Computed values

HISS gives ordered Hf0.5Ti0.5Ag5 (I4/mmm) a cell volume (24 atoms) of 433.8 Å³. r2SCAN predicts that CaSc2O4 (P21/m) has a unit cell volume of 182.6 Å³, a number of atoms in the cell of 14 and a volume per atom of 13.04 Å³. r2SCAN predicts that In2Ga4O9 (C2/m) has a unit cell volume of 702.0 Å³, a number of formula units Z of 4 and a volume per atom of 11.70 Å³. LDA predicts that CrMnPt6 (P4/mmm) has a unit-cell volume (Z = 1) of 113.5 Å³ and a volume per atom of 14.19 Å³. PBEsol gives ZrAg2In4 (P4/mmm) a volume of the conventional unit cell of 149.9 Å³ and a number of formula units Z of 1. PBE+D3(BJ) gives VSe2 (R3m) a volume of the conventional unit cell (hexagonal axes, Z = 3) of 171.0 Å³. r2SCAN gives ferroelectric lithium tantalate a unit cell volume (hexagonal axes) of 315.8 Å³ and a number of formula units Z of 6. HISS+SOC predicts that Ga2S2Se (Cc) has a unit cell volume (20 atoms) of 461.4 Å³. HSE06 predicts that ordered Cd0.25Zn0.75Se0.625S0.125Te0.25 (Cm) has a unit cell volume (32 atoms) of 817.0 Å³. r2SCAN+D3(BJ) gives body-centered cubic elemental silver a volume of the conventional unit cell (2 atoms) of 34.03 Å³ and a volume per atom of 17.02 Å³. r2SCAN gives La9Co2Pb3 (P-3m1) a unit cell volume of 434.8 Å³ and a number of atoms in the cell of 14. GFN1-xTB (tight binding) predicts that Co3NiSi8 (Pm-3m) has a unit-cell volume (12 atoms) of 166.7 Å³. r2SCAN+rVV10 predicts that LaBiV2O8 (I-4m2) has a unit cell volume (24 atoms) of 351.1 Å³ and a volume per atom of 14.63 Å³. PBEsol predicts that cubic SrMoO3 (Pm-3m) has a unit-cell volume (5 atoms) of 61.62 Å³. PET-OMAD-S+D3(BJ) (machine-learned potential) predicts that ScAlN2 (R-3m) has a cell volume (hexagonal axes) of 114.0 Å³ and a number of formula units Z of 3. rev-vdW-DF2 gives AlC2N3 (Ama2) a cell volume V (24 atoms) of 278.9 Å³. SevenNet-0 (machine-learned potential) gives Mn2AuZn (P4/mmm) a unit cell volume of 63.12 Å³ and a number of atoms in the cell of 4. PET-OMat-S (machine-learned potential) gives Ni3Pb (Pm-3m) a unit cell volume of 54.95 Å³ and a number of formula units Z of 1. BLYP gives InSiP (R3m) a unit cell volume (hexagonal axes, 18 atoms) of 460.5 Å³ and a volume per atom of 25.58 Å³. optB88-vdW predicts that BaPd2 (P6/mmm) has a cell volume of 78.02 Å³ and a number of formula units Z of 1. r2SCAN predicts that B2 HfRu (Pm-3m) has a unit-cell volume (Z = 1) of 33.72 Å³ and a volume per atom of 16.86 Å³. HSE06 gives T′-type La326 a unit cell volume (22 atoms) of 300.8 Å³. r2SCAN gives BaSrCa2S8 (P422) a unit cell volume of 280.3 Å³, a number of formula units Z of 1 and a volume per atom of 23.36 Å³. PET-MAD-S 1.6 (machine-learned potential) predicts that orthorhombic lanthanum cuprate has a unit cell volume (Z = 4) of 378.3 Å³.